First-principles data

monoclinic Nb₂V₂C₃ (space group C2/m) by PBEsol => unit cell volume (14 atoms) 156.5 Å³
Co5Ge3 (space group Cmmm) by SevenNet-l3i5 (machine-learned potential) => unit cell volume (Z = 2) 187.7 Å³
Ga4SbAs3 (space group P63mc) by r2SCAN => unit cell volume 387.2 Å³, number of formula units Z 2, volume per atom 24.20 Å³
ZnAlSbTe (space group Cm) by r2SCAN => unit cell volume (Z = 4) 465.1 Å³, volume per atom 29.07 Å³
orthorhombic Hg₃Au₂S₄ (space group Pban) by r2SCAN+rVV10 => unit cell volume (Z = 2) 431.1 Å³
cubic CuIn₂ (space group Fm-3m) by HISS => unit cell volume 251.5 Å³, number of atoms in the cell 12
tetragonal InMoSbO₆ (space group P4₂nm) by r2SCAN => unit cell volume 216.0 Å³, number of atoms in the cell 18
cubic In₃Sn (space group Pm-3m) by MS-B86bl => unit cell volume 105.5 Å³, number of formula units Z 1, volume per atom 26.37 Å³
hexagonal magnesium telluride (space group P6₄22) by r2SCAN+rVV10 => unit cell volume 178.0 Å³, number of atoms in the cell 6
orthorhombic CaMgZn (space group Cmcm) by r2SCAN => unit cell volume (12 atoms) 294.2 Å³, volume per atom 24.52 Å³
trigonal Mn₃₁Si₁₂ (space group P321) by r2SCAN => unit cell volume 564.6 Å³, number of atoms in the cell 43
monoclinic ordered W₀.₅Mo₀.₅Se₁.₇₅Te₀.₂₅ (space group Pm) by GFN1-xTB (tight binding) (remark: doubtful: it relaxed to a cell whose proportions differ from the given one's by over 8%) => unit cell volume (12 atoms) 230.0 Å³
BSF (space group Amm2) by rev-vdW-DF2 (remark: doubtful: two programs disagree under rev-vdW-DF2) => unit cell volume 104.5 Å³, number of formula units Z 2
hexagonal RuAl₃ (space group P6₃/mmc) by r2SCAN => unit cell volume 121.9 Å³, number of formula units Z 2
cubic Fe₇Ni (space group Im-3m) by r2SCAN => unit cell volume 185.0 Å³, number of formula units Z 2
tetragonal RbK₄Br₅ (space group I4/mmm) by r2SCAN+rVV10 => unit cell volume 721.8 Å³, number of formula units Z 2
CsKMgPb (space group Ama2) by r2SCAN-L => unit cell volume (Z = 4) 711.0 Å³
SnGe9Si2 (space group P3m1) by PET-MAD-S 1.6 (machine-learned potential) => unit cell volume 280.7 Å³, number of formula units Z 1
orthorhombic nickel arsenide sulfide (space group Immm) by PET-OMat-S (machine-learned potential) => unit cell volume 221.3 Å³, number of atoms in the cell 12
matlockite-type BaFBr by PET-OMat-S (machine-learned potential) => unit cell volume (6 atoms) 159.0 Å³, volume per atom 26.49 Å³
hexagonal arsenic(II) sulfide (space group P6₃mc) by rev-vdW-DF2 => unit cell volume 97.71 Å³, number of atoms in the cell 4
V7Cr (space group I4/mmm) by PBEsol => unit cell volume (Z = 2) 202.7 Å³
orthorhombic Co₂CuAgAl₄ (space group C222) by PBEsol => unit cell volume (16 atoms) 206.0 Å³, volume per atom 12.87 Å³
tetragonal Mg₃Zn₃Y₄Mn₂ (space group I4/mmm) by r2SCAN => unit cell volume 527.3 Å³, number of formula units Z 2
tetragonal Pd₁₅AgSn₄ (space group P4/mmm) by PET-OMat-S (machine-learned potential) => unit cell volume 327.3 Å³, number of formula units Z 1
monoclinic Sn₂WO₅ (space group P2₁/c) by HSE06+D3 => unit cell volume (64 atoms) 1038 Å³
tetragonal PbSnSeTe (space group P4/mmm) by PBE => unit cell volume 126.6 Å³, number of formula units Z 1, volume per atom 31.65 Å³
WIrO4 (space group Cmmm) by MACE-MPA-0 (machine-learned potential) (remark: doubtful: it relaxed to a cell whose proportions differ from the given one's by over 8%) => unit cell volume (12 atoms) 140.1 Å³
tetragonal ordered Zr₁.₅Ti₀.₅CuAu₃ (space group I4mm) by PET-OMat-S (machine-learned potential) => unit cell volume 427.1 Å³, number of atoms in the cell 24, volume per atom 17.80 Å³
CuGaO2 (space group P3m1) by MACE-MPA-0 (machine-learned potential) => unit cell volume 50.66 Å³, number of atoms in the cell 4
hexagonal molybdenum monoarsenide (space group P-6m2) by HISS => unit cell volume 31.07 Å³, number of formula units Z 1
orthorhombic Mn₂Ga₂AlIn (space group Amm2) by r2SCAN (remark: doubtful) => unit cell volume 212.2 Å³, number of formula units Z 2